Calculations on Pb3Ge2Se2Te3 (Imm2, No. 44) with r²SCAN yield a unit-cell volume of 611.6 Å³ and a number of formula units Z of 2. Calculations on Cu4P3S4 (P-1) with r²SCAN yield a unit-cell volume of 400.7 Å³, a number of atoms in the cell of 22 and a volume per atom of 18.22 Å³. Calculations on Lu3CP (Cmcm) with HSE yield a unit-cell volume (Z = 4) of 387.1 Å³. With HSE, we obtain for Ba3SeO6 (C2/m, No. 12) a unit-cell volume of 313.8 Å³ and a number of atoms in the cell of 20. Calculations on barium orthotellurate (C2/c, No. 15) with r²SCAN yield a unit-cell volume of 1322 Å³ and a number of formula units Z of 8. Calculations on tantalum monoboride (Cmcm, No. 63) with r²SCAN yield a unit-cell volume of 89.84 Å³ and a number of atoms in the cell of 8. Calculations on ordered Sn0.25Si0.75 (Pmn21, No. 31) with GFN1-xTB (tight binding) yield a unit-cell volume (8 atoms) of 193.0 Å³ and a volume per atom of 24.12 Å³. Calculations on MnTaSe3 (P21/m) with r2SCAN+rVV10 (remark: doubtful: it relaxed to a cell whose proportions differ from the given one's by over 8%) yield a unit-cell volume (Z = 2) of 207.3 Å³ and a volume per atom of 20.73 Å³. Calculations on La3As4 (C2/m, No. 12) with r2SCAN+rVV10 yield a unit-cell volume of 3979 Å³ and a number of atoms in the cell of 140. With r²SCAN, we obtain for Y2GeSe (R-3m, No. 166) a unit-cell volume (hexagonal axes) of 301.4 Å³ and a number of atoms in the cell of 12. Calculations on SnGeO4 (Imm2) with r²SCAN yield a unit-cell volume of 513.0 Å³, a number of atoms in the cell of 48 and a volume per atom of 10.69 Å³. Calculations on Hf2PtCaO6 (Cmmm, No. 65) with r²SCAN yield a unit-cell volume of 257.8 Å³, a number of atoms in the cell of 20 and a volume per atom of 12.89 Å³. Calculations on SnONH (Pnma, No. 62) with HSE06+D3 yield a unit-cell volume of 160.0 Å³ and a number of formula units Z of 4. Calculations on PdLi2C3 (P-3m1, No. 164) with r²SCAN yield a unit-cell volume of 153.5 Å³ and a number of atoms in the cell of 12. Calculations on Ba2Al2Se5 (P-3m1) with r2SCAN+D3(BJ) yield a unit-cell volume (9 atoms) of 271.7 Å³. With GGA-PBE, we obtain for GePSe3 (P21/c, No. 14) a unit-cell volume of 525.1 Å³ and a number of atoms in the cell of 20.